DFT results

* AlWO4 (Pmmm): r2SCAN conventional cell volume (Z = 2) 122.4 Å³
* CsSmSe4 (P4/nbm): r²SCAN+rVV10 unit cell volume 358.9 Å³, number of formula units Z 2
* antiperovskite Ca3SnO (Pm-3m): HSE06 volume of the conventional unit cell 112.4 Å³, number of atoms in the cell 5
* InZr3N5 (Cm): r2SCAN cell volume (18 atoms) 242.8 Å³, volume per atom 13.49 Å³
* Cs2MnPdF6 (Fm-3m): r2SCAN volume of the unit cell 662.8 Å³, number of formula units Z 4
* δ-Pd2Al3 (P-3m1): EAM (force field) cell volume 88.49 Å³, number of atoms in the cell 5
* Ca2PbGeTe4 (Cm): r²SCAN+rVV10 unit cell volume 515.7 Å³, number of atoms in the cell 16
* Sr2HgNpS5 (Cmc2_1): r²SCAN+rVV10 unit-cell volume (36 atoms) 881.3 Å³
* Gd2O3 (Ia-3): r2SCAN unit-cell volume 1260 Å³, number of formula units Z 16
* W3S7O2 (Cmmm): r2SCAN cell volume V 591.9 Å³, number of formula units Z 2
* Sn2Ta2TiSe10 (P3m1): rev-vdW-DF2 unit cell volume 353.5 Å³, number of formula units Z 1
* SnPtTe4 (P2/m): PBE+D3(BJ) conventional cell volume (6 atoms) 161.6 Å³